Simulation summary

r²SCAN+U run on AgCuIrO4 (Imma, No. 74) finished: magnetization = 0.13 T, Fermi-level spin polarization = -73 %